Simulation summary

Within r²SCAN, SnTaBa₂O₆ (P4/mmm) (uniaxially strained by +0.75% along [110]) is found to have a DOS within ~0.2 eV of EF of 0.097 states/eV per atom, an energy relative to the unstrained structure of 0.558 meV atom⁻¹ and a uniaxial stress (tension positive) of 1.644 GPa.
Within r²SCAN, RhLa₄Si (C2/c) is found to have a N_5d(EF) of La in states/(eV·La atom) of 0.76, a N_4f(EF) of La in states/(eV·La atom) of 0.083, a N_4d(EF) of Rh in states/(eV·Rh atom) of 0.22 and a N_3p(EF) of Si in states/(eV·Si atom) of 0.24.